DFT results

According to r²SCAN+rVV10, harmonic, Sc2Te3 [P2_1/m, monoclinic] has an upper-to-lower edge frequency ratio of the lowest phonon band gap (r2SCAN, 1 if no gap) of 1.17, a r2SCAN ZPE of 24.9 meV/atom and a r2SCAN phonon entropy S_ph(298 K) of 198.0 J/(mol K).